[r2SCAN with HSE06 band edges] BeTe (001) with a Ti5Ge3 overlayer (remark: this method failed a lab check: a barrier's change between two contacts on one III–V crystal; this method failed a lab check: a barrier's change between two nitrides or other such compounds on Si or Ge): n-type Schottky barrier height = 1.88 eV, p-type Schottky barrier height = 0.526 eV
[HSE06] germanium replacing silicon at the interface of TiC(111) with 4H-SiC(000-1), 3.05×10¹⁴ per cm² (remark: the cell has a built-in field; an idealized interface; the same calculation in r2SCAN failed its lab check on Si and Ge): electron Schottky barrier height = 0.40 eV, ΦBp = 2.74 eV